* chalcopyrite BeSiAs₂ (space group I4̄2d): a thermal average over PBEsol's bands (fitted to HSE06's, with spin-orbit coupling) holes' conductivity mass on HSE06's bands 0.403 mₑ